r²SCAN+rVV10 run on SiTe2 (silicon ditelluride) (#122), T = 300 K finished: frequency at which the normalised accumulated lattice thermal conductivity for 100 nm crystallites reaches 50% = 41 1/cm, frequency at which the normalised accumulated lattice thermal conductivity for 100 nm crystallites reaches 90% = 119 1/cm